DFT results

Task: estimate the phonons alone in r2SCAN, at 300 K result for C2GeTi3 [P6_3/mmc, no. 194].
Answer: electronic mean free path ℓ at T = 300 K calculated with r²SCAN 9.9 nm